Simulation summary

| Compound | Symmetry | Functional | Result |
|---|---|---|---|
| Mn2Ni3Ge | P63/mmc | HSE | cell volume 155.5 Å³; number of formula units Z 2 |
| BaSr3Ni4Si4 | I4mm, tetragonal | HSEsol+SOC | unit cell volume (24 atoms) 567.6 Å³ |
| CaRhAs | P213, cubic | SevenNet-0 (machine-learned potential) | unit cell volume (12 atoms) 263.0 Å³ |
| Ba2P | I41/amd, tetragonal | HSE | volume of the unit cell 586.1 Å³; number of atoms in the cell 12; volume per atom 48.84 Å³ |